Simulation summary

compound, space group, theory, result
Au1 Ge1 O5 Sc1, P1̄, DFT-r2SCAN, atomic volume 13.3 Å³/atom
Sb2 Sr2 Zn1, Cmc2₁, r2SCAN+rVV10, E_above_hull 23 meV/atom; cohesive energy 3.23 eV/atom; ρ_calc 5.06 g/cc; formation energy E_f calculated with spin–orbit coupling (SOC) -0.994 eV/atom
Fe1 Ge2 O7 Y1, C2/m, r2SCAN+U and HSE06, position of the strongest infrared absorption band 719 1/cm; highest infrared intensity among the vibrational modes 1186 km/mol; total IR intensity 8722 km/mol; frequency of the highest polar LO mode 898 1/cm
cubic Sr2NiWO6, Fm-3m, r2SCAN+U, per-atom electron population of the occupied Ni(3d) states 8.2; barycentre of the filled part of the Ni 3d band referenced to the valence band edge Ev -2.16 eV; per-atom electron population of the occupied W(5d) states 3.0; barycentre of the filled part of the W 5d band referenced to the valence band edge Ev -4.39 eV; per-atom electron population of the occupied O(2p) states 5.1; barycentre of the filled part of the O 2p band referenced to the valence band edge Ev -2.35 eV